DFT results

- tetraarsenic trisulfide (No. 166): r²SCAN+rVV10 volume of the conventional unit cell (hexagonal axes, 21 atoms) 453.2 Å³